Simulation summary

In3 La3 Pt2 in P-62m
functional: PET-OMat-S (machine-learned potential)
ΔHf: -0.9 eV per atom

PrAg2In in Fm-3m
functional: r2SCAN
ΔHf: -0.4 eV per atom

Al2 S3 in I41/amd
functional: r2SCAN
ΔHf: -1.2 eV per atom
experimental value: Al2 S3 (P61): formation enthalpy = -172.9 kcal/mol (298 K, combustion microbomb calorimetry)

LiCl in P63mc
functional: r2SCAN
ΔHf: -2.1 eV per atom
experimental value: LiCl (Fm-3m): formation enthalpy = -408.6 kJ/mol (298 K)

Al1 Pt5 Sb1 in P4/mmm
functional: r2SCAN
ΔHf: -0.6 eV per atom

As2 Ni1 Ru1 Ti2 in I-42d
functional: BLYP
remark: doubtful: it includes the strain energy of another functional's geometry
ΔHf: -0.6 eV per atom

Cu1 Ni1 Si2 in P-4m2
functional: r2SCAN
ΔHf: -0.2 eV per atom

ordered Ga0.8Al0.2 in P4/mmm
functional: r2SCAN
ΔHf: 0.1 eV per atom

Co10 Cu1 Ni1 in Cm
functional: r2SCAN
remark: doubtful: it includes the strain energy of another functional's geometry
ΔHf: 0.0 eV per atom

spinel CdIn2Se4
functional: r2SCAN+rVV10
ΔHf: -0.7 eV per atom

Fe1 O4 Si1 in Cmcm
functional: r2SCAN+U
ΔHf: -2.0 eV per atom

Cu3 F7 Na1 in C2/c
functional: r2SCAN
ΔHf: -2.1 eV per atom

K2 S3 Se1 Sr1 Zn2 in Cm
functional: HSE06
ΔHf: -1.3 eV per atom

Ag4 Cd1 Ge2 S7 in Cc
functional: r2SCAN
ΔHf: -0.4 eV per atom

Ag2 Al1 Sr1 in Pnma
functional: r2SCAN
ΔHf: -0.3 eV per atom

Ag5 Ge1 in C2/m
functional: PBEsol
ΔHf: 0.0 eV per atom